First-principles data

MgGe4Se5 (space group C2/m) | HSE06 | average volume per atom 22 A^3/atom
ZnMnF6 (space group R-3), at 300 K | r2SCAN+U | median phonon mean free path for heat conduction 18 nm | κ-weighted median phonon speed 3.1 km/s | median τ of heat-carrying phonons 6.7 ps
orthorhombic CuTaO3 (space group Pnma) | r2SCAN | conduction-band effective mass 0.65 m₀
monoclinic Pd6Au3Al (space group P2_1/m) | r2SCAN | E_form -0.3 eV per atom
Ba2FeO3F (space group P4/nmm) | r2SCAN+U and HSE06 | static dielectric constant ε0 16
triclinic Rb2CdCr2O8·2H2O (space group P-1) | r2SCAN | dE_g/dP -5.3 meV/GPa | calculated bandgap volume deformation potential αV 0.16 eV | calculated logarithmic volume derivative of the minimum direct bandgap -0.01 eV | modulus of hydrostatic compression 30.6 GPa
BaSr8As6 (space group R-3) | r2SCAN+rVV10 | in-plane (ab) electron effective mass 0.59 m₀ | electron effective mass me* along the c direction 0.52 m₀
triclinic C10H10N4 (space group P-1) | r2SCAN+rVV10 | elastic modulus c24 -3.7 GPa | elastic modulus c25 1.0 GPa | elastic modulus c26 -3.8 GPa | elastic modulus c34 -6.3 GPa | elastic modulus c35 4.5 GPa | elastic modulus c36 -5.8 GPa
amorphous Al–Ca–Sr–O–N (35.9 at.% Al, 6.4 at.% Ca, 3.7 at.% Sr, 34 at.% O and 20 at.% N) | r2SCAN+rVV10 (remark: a learned potential made the glass) | density 3.196 g/cc | modulus of elasticity 146.476 GPa | average cation coordination number 4.632 | average bond distance 2.042 angstrom | energy of formation from the elements -2.509 eV per atom
rhombohedral Ba3Rh2O9 (space group R-3c) | r2SCAN | occupation n_5p per Ba atom 5.9 | occupied Ba 5p band centre relative to the VBM -10.71 eV | occupation n_4d per Rh atom 6.5 | occupied Rh 4d band centre relative to the VBM -4.58 eV | occupation n_2p per O atom 4.9 | occupied O 2p band centre relative to the VBM -2.31 eV
monoclinic SnV(PO4)2 (space group P2_1/m) | r2SCAN+U | net magnetic moment μ 0.0 μ_B/atom
tetragonal ordered Rb0.5K0.5CdAs (space group P4mm) | PET-OMAD-S (machine-learned potential) (remark: without LO-TO splitting) | highest-frequency Γ mode without LO–TO splitting 166 cm^-1
orthorhombic TaVIrPt (space group Pmmm) | r2SCAN (remark: metallic, and in good metals electrons carry most of the heat) | Pugh ratio (K/G) 1.90 | speed of sound (longitudinal) 5.09 km/s | transverse sound velocity 2.83 km/s | average speed of sound 3.15 km/s | ΘD 380 K | minimum phonon thermal conductivity 0.98 W/m·K
orthorhombic C6H6AgClO4 (space group Cmcm) | r2SCAN and r2SCAN+rVV10 | highest polar LO phonon frequency 3198 cm^-1
orthorhombic Ba2Ni3N2 (space group Aea2) | r2SCAN | average volume per atom 19 A^3/atom
tetragonal Ba2Ca2Cu3HgO8 (space group P4/mmm) | r2SCAN shifted to the HSE06 gap | calculated blueshift of the absorption onset from the bandgap 1.02 eV | absorption threshold for vertical transitions at α = 10 μm⁻¹ 2.43 eV | direct contribution to the absorption coefficient at 589 nm 0.00 per μm | ideal solar cell efficiency for a 0.5 μm thick absorber with direct absorption only 7.5 %